First-principles data

r²SCAN+rVV10 predicts that Ba3SrBi2S (space group #71) has an electron band mass of 0.31 mₑ. r²SCAN with HSE06 band edges gives N_O in aragonite (CaCO3) (Wyckoff position 8d at (0.09, 0.03, 0.82)) (remark: further charges may be stable) an emission FWHM at 300 K for electron capture in charge state 0 of 0.86 eV. DFT-r2SCAN predicts that Sr2RhCu3Sn4 (space group #115) has a lightness (L*) of 79, a CIE a* of 6, a CIELAB b* of 13 and a CIELAB chroma C* of 14. a learned potential, on a structure that the potential relaxed and DFT didn't gives Li2CaCoFeS4 (space group #1) a MLIP-relaxed volume (no DFT relaxation) of 18.84 Å³/atom, an E_f (MLIP energy and geometry, not DFT-relaxed) of -1.152 eV/atom and an energy relative to competing phases from a machine-learning potential, on a geometry optimized with the potential but not with DFT of 140 meV per atom. DFT-r2SCAN predicts that CsAg(NO3)2 (space group #12) has a stiffness coefficient c44 of 7.3 GPa, a stiffness coefficient c55 of 2.4 GPa, a stiffness coefficient c66 of 5.0 GPa, a stiffness coefficient c15 of 4.0 GPa, a stiffness coefficient c25 of 1.1 GPa and a stiffness coefficient c35 of 1.8 GPa. r²SCAN+rVV10 predicts that glassy Ge–Te (28 at.% Ge and 72 at.% Te) (remark: a learned potential made the glass) has a mass density ρm of 5.44 g/cm^3. r²SCAN+rVV10 gives Rb2TlTaSe4 (space group #121) an electron effective mass in the ab plane of 1.3 mₑ and an electron mass parallel to the c-axis of 0.82 mₑ. DFT-r2SCAN predicts that Sr2BiSbO6 (space group #14) has a Bi quadrupolar coupling constant CQ (absolute value) of 40.6 MHz, a highest zero-field quadrupole resonance frequency of the Bi nuclei of 6.56 MHz, a Vzz(Sb) of 1.16 ×10²¹ V/m², an electric field gradient asymmetry η at the antimony nucleus of 0.98, a Sb quadrupolar coupling constant CQ (absolute value) of 15.2 MHz and a highest zero-field quadrupole resonance frequency of the Sb nuclei of 4.04 MHz. DFT-r2SCAN gives Fe5Co (space group #123) a Fe–Co nearest-neighbor distance of 2.45 angstrom and a shortest Fe–Fe distance of 2.47 angstrom. DFT-r2SCAN gives Na2BiCrSe4 (space group #10) an energy above hull (E_hull) of 64 meV per atom, an atomisation energy per atom of 3.17 eV/atom, a crystallographic density Dx of 5.38 g/cm^3 and a formation energy with SOC of -0.877 eV/atom. DFT-r2SCAN gives Cu4GaGe (space group Cmcm) a Vzz(Ga) of -7.45 ×10²¹ V/m², an electric field gradient asymmetry η at the gallium nucleus of 0.26, a Ga quadrupolar coupling constant CQ (absolute value) of 30.8 MHz, a highest zero-field quadrupole resonance frequency of the Ga nuclei of 15.6 MHz, a Vzz(Ge) of 5.29 ×10²¹ V/m² and an electric field gradient asymmetry η at the germanium nucleus of 0.50. r²SCAN with HSE06 band edges predicts that N_In in In3AlN4 (space group #8) (2a site at (0, 0, 0)) (remark: further charges may be stable) has a number of unpaired electrons per defect of charge +2 of 0.00 and a number of unpaired electrons per defect of charge +1 of 1.